Calculated properties

r2SCAN + spin-orbit coupling predicts that electrons in the conduction band of NbO₂ (space group I4₁/a) (remark: The undoped crystal's own electrons and holes change the coefficient by 10 μV/K or more up to 10¹⁹ per cm³ at 600 K and up to 10²⁰ at 900 K, and the second set's often at heavier doping and lower temperature too. Those values hang on the gap, and on giving electrons and holes the same relaxation time. r2SCAN usually makes a gap too narrow. HSE06 gives these bands a gap of 1.27 eV) has a thermoelectric power (TEP) at 600 K with doping of 1e+18 per cubic centimetre of -394 μV/K, a thermoelectric power (TEP) at 600 K with doping of 1e+19 per cubic centimetre of -434 μV/K, a thermoelectric power (TEP) at 600 K with doping of 1e+20 per cubic centimetre of -270 μV/K and a thermoelectric power (TEP) at 600 K with doping of 1e+21 per cubic centimetre of -112 μV/K. r2SCAN + spin-orbit coupling gives electrons in Cu2ZnSiSe4 (space group I-4) a thermoelectric power (TEP) at 600 K with doping of 1e+18 per cubic centimetre of -335 μV/K, a thermoelectric power (TEP) at 600 K with doping of 1e+19 per cubic centimetre of -157 μV/K and a thermoelectric power (TEP) at 600 K with doping of 1e+20 per cubic centimetre of -77 μV/K.